Within PET-OMAD-S (machine-learned potential), gallium phosphide is found to have a volume of the unit cell of 160.8 Å³ and a number of formula units Z of 4.

Within PBEsol, Li4Mg3HgAs4 (space group P-43m) is found to have a unit-cell volume of 235.7 Å³ and a number of formula units Z of 1.